Calculated properties

| Crystal | Space group | Method | Result |
|---|---|---|---|
| SrAcGaTiO6 | P2_1/m, No. 11 | PBE0 | cell volume V 240.8 Å³; number of atoms in the cell 20 |
| WVC2 | Pmm2, No. 25 | LDA | cell volume V (4 atoms) 38.30 Å³; volume per atom 9.575 Å³ |
| Hf2Sn2PI | P4mm, No. 99 | GGA-PBEsol | volume of the conventional unit cell 132.4 Å³; number of formula units Z 1; volume per atom 22.07 Å³ |
| Li3NpS3 | R-3, No. 148 | r²SCAN | unit cell volume (hexagonal axes, 42 atoms) 855.5 Å³ |
| Mn2Rh2BiSb | P-4m2 | HSE03 | conventional cell volume (Z = 1) 119.6 Å³; volume per atom 19.94 Å³ |
| SrGeH6 | R-3m, No. 166 | r²SCAN | conventional cell volume (hexagonal axes, Z = 3) 247.0 Å³ |
| MgZnO2 | Pmn2_1, No. 31 | GGA-PBEsol | unit cell volume 99.02 Å³; number of atoms in the cell 8; volume per atom 12.38 Å³ |
| NiAs-type NiTe | P63/mmc | MACE-MPA-0 (machine-learned potential) | conventional cell volume (Z = 2) 74.95 Å³ |